DFT results

hybrid DFT (HSE06) gives a TaNbW6(100) slab [Imm2, orthorhombic] (7.9 Å thin film) a calculated energy gap of 0.00 eV. hybrid DFT (HSE06) gives CrTi5(PO4)6 [P1, triclinic] a max abs(m) in Cr atomic spheres of 2.39 μB and a max abs(m) in Ti atomic spheres of 1.05 μB.